Calculated properties

Q: What does r2SCAN give for alpha-LiNH2 (I-4)?
A: The elastic constant (C16) is 0.1 GPa.

Task: estimate the r2SCAN result for cubic Ge3Pu (Pm-3m, #221).
Answer: unscreened plasma energy of free electrons 4.12 eV, lowest plasmon 17.03 eV, plasmonic quality −ε1/ε2 at 633 nm 0.30, sunlight absorbed by an opaque piece 32 %, daylight through a 10 nm film 12 % and mean interband ε2 from 800 to 2500 nm 60

Q: What does r2SCAN give for monoclinic GeRhTe (P2_1, #4)?
A: The nearest neighbours (Rh–Ge) is 2.44 Å and the nearest neighbours (Rh–Te) is 2.60 Å.

Q: What does r2SCAN+rVV10 give for orthorhombic La2MgS4 (Pnma, #62) (T/K = 300)?
A: The frequency below which heat is carried (50%) is 33 cm-1 and the frequency below which heat is carried (90%) is 99 cm-1.

Task: estimate the r2SCAN result for cristobalite-type boron orthophosphate (I-4, #82).
Answer: band edge's slope at 300 K (valence edge at a fixed lattice) 0.45 meV/K, band edge's zero point shift (valence edge at a fixed lattice) 640 meV and band edge's shift at 300 K (valence edge at a fixed lattice) 708 meV

Task: estimate the r2SCAN result for kagome iron monostannide.
Answer: formation energy 0.07 eV per atom

Task: estimate the HISS result for δ′-Ti2N (I41/amd).
Answer: density of states within about 0.4 eV of the Fermi level 0.306 states/eV per atom

Task: estimate the SevenNet-0 (machine-learned potential) result for monoclinic Mo5Sc (C2/m, #12) (+1.5% (001) biaxial strain, out-of-plane dimension fixed) (remark: without LO-TO splitting).
Answer: highest zone-center phonon 224 cm⁻¹